DFT results

Calculations on trigonal LiEuAlF6 (space group P-31c) with r²SCAN yield a computed band gap of 1.0 eV. With PET-OMAD-S (machine-learned potential), we obtain for marcasite-type OsAs2 a mean lattice thermal conductivity at 300 K of 24.07 W/(m K) and a mean lattice thermal conductivity at 300 K with a single isotope of each element of 24.33 W/(m K).